Calculated properties

DFT-r2SCAN run on FeIrSe4 [P21/c] finished: Fe spin moment magnitude (with SOC) = 2.97 μ_B
DFT-r2SCAN run on In2BiLiO6 [R3, #146] finished: energy above hull (E_hull) = 36 meV atom⁻¹, energy of cohesion = 4.13 eV atom⁻¹, theoretical density = 7.13 g cm⁻³, spin-orbit-corrected formation energy per atom = -1.514 eV atom⁻¹
DFT-r2SCAN run on VAu3 [Pm-3m] finished: net magnetic moment μ = 0.90 Bohr magnetons per atom
DFT (LDA) run on GaNi2Mg [Fm-3m, #225], at the lattice parameters of MgPd2Ga (remark: doubtful) finished: net magnetic moment μ = 0.00 Bohr magnetons per atom
r2SCAN+rVV10 with HSE06 band edges run on 2H-WSe2 [P63/mmc], Se vacancy finished: emission FWHM at 300 K for hole capture in charge state -1 = 0.19 eV
r2SCAN and r2SCAN+rVV10 run on Cd2HgSe3 [Cc, #9] finished: wavenumber of the highest-lying longitudinal polar phonon = 199 cm^-1
DFT-r2SCAN run on Au3Mg [Cmcm, #63] finished: real part ε1 of the complex permittivity for 633 nm light = -20, imaginary part of the relative permittivity at 633 nm = 8.5
r2SCAN+rVV10 run on PbFCl-type strontium fluoride chloride finished: formation energy per atom = -3.68 eV atom⁻¹
DFT (LDA) run on Al10Fe2Y (021) surface [Cmcm, #63], treated as non-magnetic finished: surface energy per unit area = 1.64 J m⁻²
HSEsol run on ZnMgS2 [Pna2_1, #33] finished: calculated minimum direct band gap = 3.94 eV, theoretical density = 3.07 g cm⁻³, energy relative to competing phases = 36 meV atom⁻¹
DFT-HSE06 run on Sn2ZnO5 [Cmcm, #63], tin vacancy finished: E(0/+1) - E_VBM = 0.68 eV, E_CBM - E(0/+1) = 2.06 eV, E(-1/0) - E_VBM = 1.98 eV, E_CBM - E(-1/0) = 0.76 eV, E(-4/-3) - E_VBM = 2.64 eV, E_CBM - E(-4/-3) = 0.10 eV
DFT-HSE06 run on PtRh2Ru [I-4m2, #119], ε_[001] = +1.5%, uniaxial finished: density of states within about 0.2 eV of the Fermi energy = 0.881 states/eV per atom, average Fermi velocity = 5.803 10⁵ m/s, elastic strain energy = 3.074 meV atom⁻¹, uniaxial stress (+ tensile, − compressive) = 4.858 GPa
DFT-r2SCAN run on SrAuIn2 [Cmcm] finished: wavelength at the reflectance minimum = 630 nm, reflectance at the local minimum of the reflection spectrum = 55 %
r2SCAN+rVV10 run on Au(111) on NaF(110) (rock salt structure) (remark: this method failed a lab check: a work of adhesion's change between two substrates) finished: interfacial work of separation = 0.54 J m⁻², Wad (capped at 2γ_metal) = 0.54 J m⁻², equilibrium contact angle = 124 deg
r2SCAN+U run on V3O4F2 [P1] finished: volume per atom = 10.6 Å3/atom
DFT-r2SCAN run on MoVAlO7 [Pnma, #62] finished: high-frequency edge of the phonon DOS = 1093 cm^-1, highest zone-centre LO frequency = 1093 cm^-1, centroid of the phonon DOS = 437 cm^-1, Debye temperature from the mean lattice vibrational frequency = 838 K, maximum phonon gap = 75 cm^-1, zero-point energy (ZPE) = 81.3 meV atom⁻¹
DFT-r2SCAN run on Al8FeBe7Si8N24 [P1, #1] finished: bulk modulus K = 219 GPa
DFT-r2SCAN run on zirconium digermanide in contact with indium phosphide (100) finished: specific interfacial energy = -0.20 J m⁻²
vdW-DF-cx run on tetradymite-type Sb2Te2Se [R-3m, #166] finished: theoretical density = 6.37 g cm⁻³, energy relative to competing phases = -10 meV atom⁻¹, electronic density of states at the Fermi level N(EF) = 0.00 per eV per atom
rev-vdW-DF2 run on Hg5S2Se3 [R3m, #160] finished: formation energy per atom = -0.17 eV atom⁻¹
DFT-r2SCAN run on Zn2AuMg [Cmcm, #63] finished: interband ε2 at 3 eV = 7.7, interband ε2 at 5 eV = 3.1
r2SCAN+rVV10 run on Cs2SnN6H12 [P-3, #147] finished: energy offset between the first and second valence bands = 0.00 eV
r2SCAN+rVV10 run on GdSeI [Pmmn, #59] finished: formation energy per atom = -1.91 eV atom⁻¹
DFT-r2SCAN run on Al3NbHf4 [P4/mmm, #123] finished: volume-normalised absorption cross-section of a small spherical particle in water over 400–700 nm = 10 μm²/μm³, volume-normalised absorption cross-section of a small spherical particle in water over 700–1350 nm = 3.0 μm²/μm³
r2SCAN+rVV10 run on Si0.54Ge0.22Ti0.16B0.08Ox glass (remark: a learned potential made the glass) finished: density (d) = 2.620 g cm⁻³, E = 53.613 GPa, average cation coordination number = 3.990, average bond length = 1.671 Å, per-atom formation energy = -2.685 eV atom⁻¹
DFT-PBEsol run on MnP-type palladium monosilicide, gallium dopant on a palladium site, 1 in every 16 substituted finished: ΔE_sub = 2.49 eV
r2SCAN+rVV10 run on C7H5ClN4 [P-1] finished: energy offset between the first and second valence bands = 0.03 eV
DFT-HSE06 run on PdIn [Pm-3m], +2% biaxial strain in the (111) plane, other dimensions held finished: lowest Γ-point phonon frequency excluding acoustic modes (imaginary reported as negative) = 116.3 cm^-1
r2SCAN+rVV10 run on AlSr3As3 [Cmce, #64] finished: average electron effective mass = 0.59 m₀
r2SCAN+rVV10 with HSE06 band edges run on zinc sulfide (110) (F-43m) deposited on alumina(100) (C2/m) finished: barrier height for holes going from the film to the substrate = 1.47 eV, barrier height for electrons going from the substrate to the film = -1.76 eV
r2SCAN + SOC run on NbOI3 (niobium(V) oxytriiodide) [C2, #5] (remark: The undoped crystal's own electrons and holes change the coefficient by 10 μV/K or more up to 10¹⁹ per cm³ at 900 K, and the second set's often at heavier doping and lower temperature too. Those values hang on the gap, and on giving electrons and holes the same relaxation time. r2SCAN usually makes a gap too narrow. HSE06 gives these bands a gap of 1.42 eV) finished: S (undoped, τ ∝ 1/DOS, 600 K) = 783 uV/K, S (undoped, τ ∝ 1/DOS, 900 K) = 547 uV/K
r2SCAN+rVV10 run on InAsS3 [Cmc2_1, #36] finished: pressure derivative of the band gap = -50.8 meV/GPa, calculated volumetric deformation potential of the energy gap = 1.65 eV, calculated aV (lowest direct gap) = 1.74 eV, inverse volume compressibility = 32.5 GPa